First-principles data

compound & symmetry & theory & result \\
\hline
Mg$_6$In$_2$Al & C2/c & r2SCAN meta-GGA & average QTAIM charge of Mg 1.27 e; average QTAIM charge of In -2.37 e; average QTAIM charge of Al -2.88 e \\
Ba6IrPtAu2 & R3 & r2SCAN meta-GGA & average QTAIM charge of Ba 1.08 e; average QTAIM charge of Ir -1.97 e; average QTAIM charge of Pt -1.70 e; average QTAIM charge of Au -1.40 e \\
Nb2MoIr & P4/mmm & r2SCAN meta-GGA & average QTAIM charge of Nb 1.06 e; average QTAIM charge of Mo -0.34 e; average QTAIM charge of Ir -1.77 e \\
Na3TaF8 & C2/c & r2SCAN meta-GGA & average QTAIM charge of Na 0.91 e; average QTAIM charge of Ta 3.30 e; average QTAIM charge of F -0.76 e \\
ScPd$_2$Au$_2$ & C2/m & r2SCAN meta-GGA & average QTAIM charge of Sc 1.71 e; average QTAIM charge of Pd -0.35 e; average QTAIM charge of Au -0.51 e \\
orthorhombic heptachromium tricarbide & - & r2SCAN meta-GGA & average QTAIM charge of Cr 0.70 e; average QTAIM charge of C -1.62 e \\
ZrTi$_2$Fe & P4/mmm & r2SCAN meta-GGA & average QTAIM charge of Zr -0.05 e; average QTAIM charge of Ti 0.78 e; average QTAIM charge of Fe -1.52 e \\
Sc$_5$Rh$_6$In & Cmmm & r2SCAN meta-GGA & average QTAIM charge of Sc 1.58 e; average QTAIM charge of Rh -1.38 e; average QTAIM charge of In 0.38 e \\
FeBe$_5$ & F$\bar{4}$3m & r2SCAN meta-GGA & average QTAIM charge of Fe -1.38 e; average QTAIM charge of Be 1.28 e \\
Pd16S7 & I-43m & r2SCAN meta-GGA & average QTAIM charge of Pd 0.17 e; average QTAIM charge of S -0.38 e \\
FrRb2Br3 & P-3m1 & r²SCAN+rVV10 & average QTAIM charge of Fr 0.84 e; average QTAIM charge of Rb 0.84 e; average QTAIM charge of Br -0.84 e \\
CrTeS$_4$ & P2/m & r²SCAN+rVV10 & average QTAIM charge of Cr 1.41 e; average QTAIM charge of Te 1.35 e; average QTAIM charge of S -0.69 e \\
rubidium hexaiodopalladate & Fm$\bar{3}$m & r²SCAN+rVV10 & average QTAIM charge of Rb 0.85 e; average QTAIM charge of Pd 0.30 e; average QTAIM charge of I -0.33 e \\
LaAuSi & Immm & r2SCAN meta-GGA & average QTAIM charge of La 1.64 e; average QTAIM charge of Au -1.22 e; average QTAIM charge of Si -0.42 e \\
TaNbMoMn & F-43m & r2SCAN meta-GGA & average QTAIM charge of Ta 0.53 e; average QTAIM charge of Nb 0.71 e; average QTAIM charge of Mo -0.72 e; average QTAIM charge of Mn -0.52 e \\
Ba2Sr2Fe4O11 & Cmmm & r²SCAN+U & average QTAIM charge of Ba 1.57 e; average QTAIM charge of Sr 1.62 e; average QTAIM charge of Fe 1.87 e; average QTAIM charge of O -1.26 e \\